We ran BSE on r2SCAN on SiPF7 in Pmn2_1 and found that its P K-edge linear dichroism is 1.71 Mb and its E_CBM − E_peak for the first P K-edge XANES peak (BSE) is 7.1 eV.